Calculated properties

1. yttrium cobalt antimonide Y<sub>2</sub>Co<sub>5</sub>Sb<sub>2</sub> in P4/mmm: r²SCAN magnetic moment 0.67 μB per atom
2. Mn-Fe-Pd-Ni compound MnFe<sub>2</sub>PdNi<sub>2</sub>, (110) film, approximately 7 Å thick, indexed in the unit cell of the ordered structure: LDA magnetic moment 1.83 μB per atom
3. rubidium calcium bromide Rb<sub>4</sub>CaBr<sub>6</sub> in R-3c: r²SCAN magnetic moment 0.00 μB per atom
4. sodium antimony disulfide (NaSbS<sub>2</sub>) in C2/c: r2SCAN+rVV10 magnetic moment 0.00 μB per atom
5. V<sub>3</sub>Zn<sub>2</sub>Pb<sub>2</sub>AgO<sub>12</sub> in I4<sub>1</sub>/acd: r2SCAN+U magnetic moment 0.00 μB per atom
6. Zr<sub>8</sub>C<sub>4</sub>N<sub>3</sub> in C2/m: r²SCAN magnetic moment 0.00 μB per atom
7. Fe-Pt-Co-Ni compound Fe<sub>5</sub>PtCoNi<sub>3</sub> in P4mm, +1.6% (001) biaxial strain: r²SCAN magnetic moment 1.94 μB per atom
8. hydrogen hexatitanate (Ti<sub>6</sub>O<sub>11</sub>(OH)<sub>2</sub>) in C2/m: r²SCAN magnetic moment 0.00 μB per atom